With r2SCAN+SOC, we obtain for Zr substituting for Ti in L12 TiPt3 [Pm-3m] (25% Zr) a N(E) within ~0.4 eV of EF of 0.525 states/eV per atom.